First-principles data

r2SCAN + SOC run on FeTi3S6 in R-3 finished: m_orb(Fe) for M ∥ c = 0.083 μB, iron orbital moment m_orb for S ∥ a = 0.054 μB
r2SCAN + SOC run on Fe4MnNb in F-43m finished: niobium orbital moment m_orb for S ∥ a = -0.018 μB, manganese orbital moment m_orb for S ∥ a = -0.003 μB, iron orbital moment m_orb for S ∥ a = 0.034 μB
r2SCAN + SOC run on Nb3Ti in Fm-3m finished: titanium orbital moment m_orb for S ∥ a = -0.030 μB
r2SCAN + SOC run on Cr3SeBr7 in P3m1 finished: m_orb(Cr) for M ∥ c = 0.011 μB, chromium orbital moment m_orb for S ∥ a = 0.010 μB
r2SCAN + SOC run on GaFeY2C in P4/mmm finished: m_orb(Fe) for M ∥ c = 0.058 μB
r2SCAN + SOC run on Pt6RhV in P4/mmm finished: m_orb(V) for M ∥ c = 0.054 μB, vanadium orbital moment m_orb for S ∥ a = 0.080 μB
r2SCAN + SOC run on MnZn2AgS4 in I-42m finished: m_orb(Ag) for M ∥ c = 0.008 μB, silver orbital moment m_orb for S ∥ a = 0.018 μB
r2SCAN + SOC run on Co9Cr2Ti in R3m finished: m_orb(Ti) for M ∥ c = -0.011 μB
r2SCAN + SOC run on RhMnNbTi in P4mm finished: m_orb(Ti) for M ∥ c = -0.005 μB, titanium orbital moment m_orb for S ∥ a = -0.006 μB
r2SCAN + SOC run on VCrKCl6 in P-31c finished: m_orb(V) for M ∥ c = -0.025 μB, orbital magnetic moment of vanadium with spins along [1 −1 0] = -0.025 μB
r2SCAN + SOC run on ZnCoSr2N in P4/mmm finished: m_orb(Co) for M ∥ c = 0.037 μB, m_orb(Zn) for M ∥ c = -0.003 μB, cobalt orbital moment m_orb for S ∥ a = 0.055 μB, zinc orbital moment m_orb for S ∥ a = -0.002 μB
r2SCAN + SOC run on IrFeCl6 in P-31c finished: m_orb(Fe) for M ∥ c = 0.059 μB, m_orb(Ir) for M ∥ c = 0.030 μB, orbital magnetic moment of iron with spins along [1 −1 0] = 0.084 μB, orbital magnetic moment of iridium with spins along [1 −1 0] = 0.016 μB, orbital magnetic moment of chlorine with spins along [1 −1 0] = 0.004 μB
r2SCAN + SOC run on PtCoMoV in Pmmm finished: cobalt orbital moment m_orb for S ∥ a = 0.038 μB
r2SCAN + SOC run on L12 Pd3V finished: vanadium orbital moment m_orb for S ∥ a = -0.007 μB
r2SCAN + SOC run on CrIn2MgF6 in I4/mmm finished: chromium orbital moment m_orb for S ∥ a = -0.030 μB
r2SCAN + SOC run on Fe8Cu in I4/mmm finished: m_orb(Cu) for M ∥ c = 0.019 μB
r2SCAN + SOC run on PtRhCoHf in Pmmm finished: Hf orbital magnetic moment (spin quantization axis along b) = -0.006 μB, Co orbital magnetic moment (spin quantization axis along b) = 0.069 μB, m_orb(Co) for M ∥ c = 0.049 μB
r2SCAN + SOC run on W2CrCsO8 in P-3m1 finished: Cr orbital moment for magnetization along [0.50 1 0.02] = -0.044 μB
r2SCAN + SOC run on SnRhCoZr in F-43m finished: zirconium orbital moment m_orb for S ∥ a = -0.003 μB, cobalt orbital moment m_orb for S ∥ a = 0.053 μB, rhodium orbital moment m_orb for S ∥ a = 0.019 μB
r2SCAN + SOC run on LaMgMnGe2 in I-4m2 finished: m_orb(La) for M ∥ c = 0.000 μB
r2SCAN + SOC run on Cs2TcBr2Cl4 in C2/m finished: Cl orbital moment for magnetization along [−0.35 0 1] = 0.002 μB, Cl orbital magnetic moment (spin quantization axis along b) = 0.002 μB
r2SCAN + SOC run on Zn2AgMn in Fm-3m finished: manganese orbital moment m_orb for S ∥ a = 0.004 μB
r2SCAN + SOC run on V4CoAuC2 in P-6m2 finished: cobalt orbital moment m_orb for S ∥ a = 0.064 μB, orbital magnetic moment of cobalt with spins along [120] = 0.064 μB
r2SCAN + SOC run on MnMgBr6 in P-31m finished: m_orb(Mn) for M ∥ c = 0.054 μB, orbital magnetic moment of manganese with spins along [210] = 0.040 μB